DFT results

crystal; symmetry; case; method; calculated minimum direct energy gap [eV]
Al2Ga2As3Sb; #35; +3% uniaxial strain along [010], other dimensions held; r2SCAN+D3(BJ); 0.639